WSeF2 (P2/m) by r2SCAN+U+rVV10 → density 5.56 g/cm³, energy above competing phases 314 meV/atom
Ba2Ca3InAl5 (P-6m2) by DFT-r2SCAN → field gradient Vzz (In) 9.57 ×10²¹ V/m², field gradient's asymmetry (In) 0.00, quadrupole coupling size (In) 179 MHz, highest NQR line (In) 29.8 MHz
TaCa₅N₅ (Pbcm, No. 57), at 300 kelvin by DFT-r2SCAN → frequency below which heat is carried (50%) 65 cm-1, frequency below which heat is carried (90%) 191 cm-1
Bi₂Ni₄ZrHf₂Sb₂ (I4̄2m, No. 121), electrons in the conduction band by r2SCAN + spin-orbit coupling (remark: The undoped crystal's own electrons and holes change the coefficient by 10 μV/K or more up to 10¹⁸ per cm³ at 600 K and up to 10¹⁹ at 900 K, and the second set's often at heavier doping and lower temperature too. Those values hang on the gap, and on giving electrons and holes the same relaxation time. HSE06 gives these bands a gap of 0.61 eV) → Seebeck coefficient at 300 K (doping 1e+18 per cm³) -542 μV/K, Seebeck coefficient at 300 K (doping 1e+19 per cm³) -348 μV/K, Seebeck coefficient at 300 K (doping 1e+20 per cm³) -177 μV/K, Seebeck coefficient at 300 K (doping 1e+21 per cm³) -61 μV/K
Sc₄GeAsS₂ (P2/m, No. 10) by DFT-r2SCAN → elastic constant (C11) 170 GPa, elastic constant (C12) 48.8 GPa, elastic constant (C13) 56.3 GPa, elastic constant (C22) 169 GPa, elastic constant (C23) 57.6 GPa, elastic constant (C33) 158 GPa
HgBiTeI (P3m1, No. 156) by r2SCAN+rVV10 shifted to the HSE06 gap → refractive index at 589 nm (across c) 4.14, refractive index at 589 nm (along c) 4.25
Na3Cr3USe8 (R-3m) by DFT-r2SCAN → net moment 0.7 μB/atom
RhMg₂Sc (Cmcm, No. 63) by DFT-r2SCAN → interband ε2 (3 eV) 13, interband ε2 (5 eV) 5.1